First-principles data

r²SCAN+U run on Mn3TeO6 (R-3), neutral O vacancy, O-rich finished: formation energy E_f = 3.21 eV